Compound & Symmetry & Method & Permittivity at 633 nm (ε1) & Permittivity at 633 nm (ε2) \\
\hline
ScTa$_{6}$Sn$_{6}$ & #191 & DFT-r2SCAN & 1.2 & 20 \\
La$_{2}$Ir$_{4}$AsP$_{3}$ & #115 & DFT-r2SCAN & 7.1 & 16 \\